First-principles data

formula  symmetry  system  theory  result
orthorhombic ScCuSnS3  Ama2, #40  -  TASK  theoretical band gap 1.27 eV
monoclinic ordered GeSe0.5S0.5  P2_1/m, #11  neutral germanium monovacancy, germanium chemical potential at its upper limit  r2SCAN+rVV10  formation energy 1.30 eV